Computed values

* Sc8InAl2 in Immm: DFT-r2SCAN unit-cell volume (22 atoms) 499.8 Å³